Simulation summary

When Na$_{2}$MoO$_{2}$Te$_{2}$ (C2/c, #15) is calculated with PBEsol (remark: doubtful), the static dielectric constant is 8.1.

When CaTe (P6$_{3}$/mmc, #194) (relaxed at 1.5 GPa from wurtzite) is calculated with r²SCAN, the static dielectric constant is 7.5.

We ran PBEsol on Ga$_{6}$AlN$_{7}$ (I$\bar{4}$m2, #119) and found that its static dielectric constant is 10.2.